Simulation summary

## HfZr3Pd8 (#71)
r2SCAN results
unit cell volume: 410.0 Å³
number of formula units Z: 2

## Zn8S6SeTe (#8)
PBEsol results
volume of the conventional unit cell: 659.4 Å³
number of formula units Z: 2

## GaAl2BP4 (Imm2)
PBEsol results
conventional cell volume (Z = 2): 288.0 Å³

## Sr3MnNi2O9 (P-3m1)
PBEsol results
remark: doubtful
volume of the conventional unit cell (15 atoms): 160.5 Å³
volume per atom: 10.70 Å³